Calculated properties

## AgAlSeS [I212121], holes
r²SCAN + SOC results
max. power factor/τ (T = 300 K): 23 ×10¹⁰ W/(m K² s)
max. power factor/τ (T = 600 K): 32 ×10¹⁰ W/(m K² s)
max. power factor/τ (T = 900 K): 34 ×10¹⁰ W/(m K² s)

## rock-salt sodium iodide, free holes
r²SCAN + SOC results
max. power factor/τ (T = 300 K): 10 ×10¹⁰ W/(m K² s)
max. power factor/τ (T = 600 K): 30 ×10¹⁰ W/(m K² s)
max. power factor/τ (T = 900 K): 50 ×10¹⁰ W/(m K² s)

## tetragonal TlS [I4/mcm], holes
r²SCAN + SOC results
remark: The undoped crystal's own electrons and holes change the coefficient by 10 μV/K or more up to 10¹⁸ per cm³ at 600 K and up to 10¹⁹ at 900 K, and the second set's often at heavier doping and lower temperature too. Those values, of which some even have their sign reversed, hang on the gap, and on giving electrons and holes the same relaxation time. r2SCAN usually makes a gap too narrow. HSE06 gives these bands a gap of 1.04 eV
max. power factor/τ (T = 300 K): 3.3 ×10¹⁰ W/(m K² s)
max. power factor/τ (T = 600 K): 8.5 ×10¹⁰ W/(m K² s)
max. power factor/τ (T = 900 K): 14 ×10¹⁰ W/(m K² s)

## RbGaCl₄ (rubidium gallium tetrachloride) [Pnma, orthorhombic], electron transport
r²SCAN + SOC results
highest power factor normalised by the relaxation time at 300 K with a Seebeck coefficient of magnitude no less than 100 microvolts per K: 3.2 ×10¹⁰ W/(m K² s)
highest power factor normalised by the relaxation time at 600 K with a Seebeck coefficient of magnitude no less than 100 microvolts per K: 12 ×10¹⁰ W/(m K² s)